First-principles data

Formula, Symmetry, System, observed, Functional, Remark, Result
diamond cubic Si, -, Niᵢ-P_{Si} complex, -, DFT (r2SCAN), -, charge-state transition level (+1/0) referenced to the VBM 0.76 eV
beta-MgAgSb, P4/nmm, -, -, DFT (r2SCAN), -, L* value 75; colour parameter a* 3; CIELAB yellow-blue coordinate b* -6; metric chroma C*_ab 7
GaAlS₂Se, Cm, +1.2% uniaxial strain along [010], -, DD-PBE0, -, calculated min. direct gap 3.209 eV
Ca8Bi5At, I-4, -, -, r²SCAN+rVV10, -, energy above the convex hull 0.0 meV per atom; calculated density 5.81 g cm⁻³; formation energy per atom including spin-orbit coupling -1.100 eV per atom
Mo(S₁₋ₓTeₓ)₂ (x = 0.3665), P6₃/mmc, chemically disordered alloy, -, hybrid DFT (HSE06), -, calculated E_g (with SOC) 1.36 eV; calculated E_g (direct) 1.79 eV; calculated band-gap bowing 0.11 eV
Pr₅C₂Br₉, P2₁/c, -, -, r²SCAN+rVV10 shifted to the HSE06 gap, 4f levels left out, calculated excess of the optical onset over the energy gap 0.02 eV; direct absorption onset at α = 10 μm⁻¹ 2.52 eV; α_direct at λ = 589 nm 0.00 per μm; ideal solar cell efficiency for a 0.5 μm thick absorber with direct absorption only 19.1 %
CsAlAsH, P3m1, -, -, hybrid DFT (HSE06), doubtful, reciprocal of the direction-averaged inverse hole effective mass 0.449 mₑ
AgSb₃, R3̄m, -, -, r²SCAN+rVV10, -, elastic tensor component C11 104 GPa; elastic tensor component C12 43.2 GPa; elastic tensor component C13 62.2 GPa; elastic tensor component C33 86.1 GPa; elastic tensor component C44 48.7 GPa; elastic tensor component C14 25.0 GPa
CuAu-type NbIr, -, "-1.5% uniaxial strain along [100], other dimensions held", -, hybrid DFT (HSE06), -, lowest optical phonon frequency at Γ (imaginary shown as negative) 154.7 1/cm
Ruddlesden–Popper Cs₂SnI₂Cl₂, -, free carriers (electrons), -, HSE06 + SOC, -, thermopower at 600 K for a doping level of 1e+18 cm⁻³ -503 uV/K; thermopower at 600 K for a doping level of 1e+19 cm⁻³ -306 uV/K; thermopower at 600 K for a doping level of 1e+20 cm⁻³ -125 uV/K; thermopower at 600 K for a doping level of 1e+21 cm⁻³ -55 uV/K
NbNiSn, F4̄3m, -, -, DFT (PBEsol), -, elastic tensor component C44 65.21 GPa; direction-averaged ω_p 3.576 eV; mean ρ_0 × λ over crystal directions 10.37 10⁻¹⁶ Ω m²; ν_H 0.307; aggregate compressional wave velocity V_P 5.423 km s⁻¹; aggregate shear-wave velocity V_S 2.861 km s⁻¹
LiSrInAs₂, C2/m, -, -, r²SCAN+rVV10, -, mean Bader atomic volume of lithium 3.5 Å^3; mean Bader atomic volume of strontium 22.3 Å^3; mean Bader atomic volume of indium 24.1 Å^3; mean Bader atomic volume of arsenic 39.8 Å^3
TaAsO₅, P4/n, "(100) slab, 10.0 Å film", -, r²SCAN+D3(BJ), -, surface EA 5.18 eV
Ti3S4Se2, P3m1, -, -, rVV10, -, lowest optical phonon frequency at Γ (imaginary shown as negative) 26.60 1/cm
TlSe-type TlInSe₂, -, on the r2SCAN+rVV10 structure, "band gap 1.22 eV (single crystal, 300 K, indirect)", G0W0@r²SCAN, -, calculated VBM–CBM gap 1.58 eV
amorphous As22Ga20Se36S22, -, -, -, r²SCAN+rVV10, a learned potential made the glass, mass density (ρ) 4.12 g cm⁻³
Co₂Sn₃Te₃, R3̄, -, -, DFT (r2SCAN), -, V/N 24.0 Å^3/atom
PbTi2O5, Pmmn, -, -, DFT (r2SCAN), -, calculated density 5.78 g cm⁻³; formation energy ΔE_cp relative to the most competing phases 39 meV per atom; cohesive energy per atom 6.10 eV per atom
Hf₂NbGa, Cmcm, on the lattice of Hf2NbAl, -, r²SCAN+SOC, -, density of electronic states g(E) within roughly 0.2 eV on either side of the Fermi level 0.813 states/eV per atom
PaTiO₄, P2/c, -, -, DFT (r2SCAN), -, AFM ordering temperature (T_N) 52 K; mean-field transition temperature T_MF 77 K; paramagnetic Curie temperature θ_p 17 K; magnon energy bandwidth 54 meV; maximum magnon velocity v_max 12 km s⁻¹; slowest magnon speed 5.4 km s⁻¹
LaCuSb, P63/mmc, -, -, DFT (PBEsol), -, heat of formation -0.80 eV per atom
Pd₁₉Ge₁₂, C2, -, -, DFT (r2SCAN), -, V/N 15.8 Å^3/atom
GeₓTi₁₋ₓO₂ (x = 0.881), P4₂/mnm, chemically disordered alloy, -, hybrid DFT (HSE06), -, calculated E_g (with SOC) 3.83 eV
Ca₄Ag₃Al, Pmm2, -, -, DFT (r2SCAN), -, unscreened Drude plasma energy 3.77 eV; minimum Drude plasma frequency over polarization directions 3.09 eV; energy of the lowest plasmon mode 10.10 eV; −ε_1/ε_2 at 633 nm 1.0; solar absorptance α_s (opaque) 29 %; daylight transmittance of a 10 nm film 44 %
Pb₇In₁₆ZrO₄₀, Fmm2, -, -, DFT (r2SCAN), -, net magnetization 0.00 μ_B/atom
BaPdLi₂, R3̄m, -, -, DFT (r2SCAN), -, in-plane ρλ product 25.58 10⁻¹⁶ Ω m²; ρ × λ parallel to the c axis 21.06 10⁻¹⁶ Ω m²
CoCu, P3m1, -, -, DFT (r2SCAN), -, net magnetization 0.91 μ_B/atom
Li₂UN₂, P3̄m1, -, -, DFT (PBEsol), -, density of electronic states g(E) within roughly 0.4 eV on either side of the Fermi level 0.840 states/eV per atom; degree of spin polarisation around E_F 51.45 %; largest atomic spin magnetic moment 1.268 Bohr magnetons
Sr₂ZnSbP, P2₁/m, at 300 K, -, r²SCAN+rVV10, -, third-order force as a percentage of the second-order force for classical thermal displacements 21; percentage share of four-phonon interactions in the scattering of heat-conducting phonons 11; coherence contribution to lattice thermal conductivity in percent 4
CaIn₂S₄, Cccm, Sn_{In}, -, DD-RSH-CAM, further charges may be stable, charge-state transition level (+1/-1) referenced to the VBM 2.64 eV; charge-state transition level (+1/-1) under the CBM 0.95 eV
Fe₂Co₅, P1̄, -, -, r²SCAN + SOC, -, magnetic anisotropy energy density 0.20 MJ/m³; MAE 0.014 meV per magnetic atom; magnetic anisotropy field H_K 0.22 T; κ (magnetic hardness) 0.22; theoretical limit of the magnetic energy product (BH)_max 354 kJ/m³; spin magnetization 2.27 T
BiMg₂MnO₆, R3, -, -, DFT (r2SCAN), -, average manganese spin moment with its induced spin polarisation included 1.99 Bohr magnetons